Simulation summary

Formula; Space group; System; Method; Remark; Energy of cleavage [J m⁻²]
Fe2Ga2S5; P-3m1; sheet, 2 layers; rVV10; not the ground state; 0.3
Ge4Se3Te; P21/m; sheet, 1 layer; r2SCAN+rVV10; -; 0.5
stage-2 LiC12; -; ultrathin sheet, number of layers: 2; rev-vdW-DF2; -; 0.5
SnZnTe2; P63mc; sheet, 1 layer; PBEsol+D3(BJ); -; 0.6
monoclinic HfSSe; C2/c; ultrathin sheet, number of layers: 2; HSE06+D3; -; 0.3
tetragonal AcSbOSe2; P4/nmm; ultrathin sheet, number of layers: 2; DFT-LDA; -; 0.4
Cu2SnCl6; R-3; sheet, 1 layer; rVV10; -; 0.3
rhombohedral YZnPS; R-3m; ultrathin sheet, 1L; rev-vdW-DF2; -; 0.3